tetragonal AlCu6Si [P4/mmm]
functional: r2SCAN meta-GGA
main component V_zz of the EFG tensor at Al: 0.24 ×10²¹ V/m²
(V_xx − V_yy)/V_zz at the Al site: 0.00
Al NQCC (absolute value): 0.835 MHz
highest zero-field quadrupole resonance frequency of the Al nuclei: 0.250 MHz
main component V_zz of the EFG tensor at Si: -0.04 ×10²¹ V/m²

Fe2SiO4 olivine
functional: r2SCAN+U
main component V_zz of the EFG tensor at Si: 1.21 ×10²¹ V/m²
(V_xx − V_yy)/V_zz at the Si site: 0.79

tetragonal Zn5Nb4 [I4/mmm]
functional: r2SCAN meta-GGA
main component V_zz of the EFG tensor at Nb: 4.94 ×10²¹ V/m²
(V_xx − V_yy)/V_zz at the Nb site: 0.79
Nb NQCC (absolute value): 38.3 MHz
highest zero-field quadrupole resonance frequency of the Nb nuclei: 6.04 MHz

tetragonal Zn5LaCa4 [P4/mmm]
functional: r2SCAN meta-GGA
main component V_zz of the EFG tensor at La: -3.68 ×10²¹ V/m²
(V_xx − V_yy)/V_zz at the La site: 0.00
La NQCC (absolute value): 18.3 MHz
highest zero-field quadrupole resonance frequency of the La nuclei: 3.93 MHz

Rb2PbSnCl6 [P21/c]
functional: r2SCAN+rVV10
main component V_zz of the EFG tensor at Sn: 1.02 ×10²¹ V/m²
(V_xx − V_yy)/V_zz at the Sn site: 0.75

rhombohedral Zn15Ag2Sc2 [R-3m]
functional: r2SCAN meta-GGA
main component V_zz of the EFG tensor at Sc: -0.06 ×10²¹ V/m²
(V_xx − V_yy)/V_zz at the Sc site: 0.00
Sc NQCC (absolute value): 0.346 MHz
highest zero-field quadrupole resonance frequency of the Sc nuclei: 0.074 MHz
main component V_zz of the EFG tensor at Ag: 2.66 ×10²¹ V/m²
(V_xx − V_yy)/V_zz at the Ag site: 0.00

monoclinic Zr2HfC3 [C2/m]
functional: r2SCAN meta-GGA
main component V_zz of the EFG tensor at Hf: 0.14 ×10²¹ V/m²
(V_xx − V_yy)/V_zz at the Hf site: 0.01
Hf NQCC (absolute value): 11.1 MHz
highest zero-field quadrupole resonance frequency of the Hf nuclei: 2.38 MHz

rhombohedral PdNiF6 [R-3]
functional: r2SCAN+U
main component V_zz of the EFG tensor at Ni: -0.60 ×10²¹ V/m²
(V_xx − V_yy)/V_zz at the Ni site: 0.00
Ni NQCC (absolute value): 2.35 MHz
highest zero-field quadrupole resonance frequency of the Ni nuclei: 1.18 MHz
main component V_zz of the EFG tensor at F: 22.5 ×10²¹ V/m²
(V_xx − V_yy)/V_zz at the F site: 0.28